Within r2SCAN+rVV10, trigonal Mg7 Na2 (P-3m1) is found to have a cell volume V (Z = 1) of 220.4 Å³.

cubic Mo3 W1 (Pm-3n) was studied in r2SCAN meta-GGA, where its cell volume V equals 127.6 Å³, its number of formula units Z equals 2 and its volume per atom equals 15.95 Å³.

Within mBEEF, tetragonal ordered Ba4GeAs0.5P0.5 (I4/mmm) is found to have a cell volume V of 986.1 Å³ and a number of atoms in the cell of 24.

Within PET-OMat-S (machine-learned potential), Hf2V2SiGe (I4mm) is found to have a cell volume V of 195.9 Å³ and a number of formula units Z of 2.

Within r2SCAN meta-GGA, hexagonal Hg1 Si1 Sr1 (P6_3/mmc) is found to have a cell volume V (6 atoms) of 157.1 Å³.

rhombohedral Bi1 K1 Te2 (R-3m) was studied in DFT (PBE), where its cell volume V (hexagonal axes) equals 456.7 Å³ and its number of formula units Z equals 3.

monoclinic B1 H1 O4 Zn2 (P2_1) was studied in r2SCAN meta-GGA, where its cell volume V equals 188.0 Å³ and its number of formula units Z equals 2.

Within rVV10, monoclinic Cl4 La1 Se4 Th1 (C2) is found to have a cell volume V (Z = 2) of 592.4 Å³.

Within r2SCAN meta-GGA, rhombohedral Au4 Ca1 Ga2 Zn1 (R-3m) is found to have a cell volume V (hexagonal axes) of 454.8 Å³ and a number of formula units Z of 3.

Within vdW-DF3-opt1, trigonal Ir2 Ru1 (P-3m1) is found to have a cell volume V (Z = 1) of 41.97 Å³.

Within SevenNet-l3i5 (machine-learned potential), orthorhombic Hf1 O8 Zr3 (Pmmm) is found to have a cell volume V of 135.1 Å³ and a number of formula units Z of 1.

monoclinic Ge1 Si1 (Pm) was studied in Tersoff (force field), where its cell volume V equals 170.2 Å³ and its number of formula units Z equals 4.

tetragonal Ag3 Ba2 Li1 Y2 (I4mm) was studied in r2SCAN+SOC, where its cell volume V (16 atoms) equals 462.9 Å³ and its volume per atom equals 28.93 Å³.

Within r2SCAN+rVV10, monoclinic Ag1 Cs1 Te1 (C2/m) is found to have a cell volume V of 450.1 Å³, a number of atoms in the cell of 12 and a volume per atom of 37.51 Å³.

Within r2SCAN meta-GGA, trigonal Ce1 Cu1 Li1 P2 (P3m1) is found to have a cell volume V (Z = 1) of 90.65 Å³ and a volume per atom of 18.13 Å³.

K2ZrMoO6 (P4/mmm) was studied in DFT (PBEsol), where its cell volume V equals 131.8 Å³ and its number of atoms in the cell equals 10.

Within r2SCAN meta-GGA, VNi (Pmma) is found to have a cell volume V of 46.89 Å³ and a number of formula units Z of 2.

Within SevenNet-0 (machine-learned potential), monoclinic Ag1 Cu1 In2 Pd4 (Pm) is found to have a cell volume V (8 atoms) of 132.4 Å³ and a volume per atom of 16.55 Å³.

Within MACE-MPA-0+D3(BJ) (machine-learned potential), cubic BAs (F-43m) is found to have a cell volume V (8 atoms) of 108.7 Å³ and a volume per atom of 13.59 Å³.

orthorhombic Au1 K3 Si4 (Pmmn) was studied in PET-MAD-S 1.6 (machine-learned potential), where its cell volume V equals 465.6 Å³, its number of atoms in the cell equals 16 and its volume per atom equals 29.10 Å³.

SmCrB4 (Pbam) was studied in r2SCAN meta-GGA, where its cell volume V (Z = 4) equals 245.8 Å³.

triclinic Ag2 Al3 Cu2 (P1) was studied in PET-MAD-S 1.6 (machine-learned potential), where its cell volume V (Z = 1) equals 103.4 Å³.

tetragonal ordered GaAs0.875Sb0.125 (I-42m) was studied in GFN1-xTB (tight binding), where its cell volume V equals 789.7 Å³ and its number of atoms in the cell equals 32.

In3Al2GaP6 (C2/m) was studied in PET-OMat-S (machine-learned potential), where its cell volume V (24 atoms) equals 451.7 Å³ and its volume per atom equals 18.82 Å³.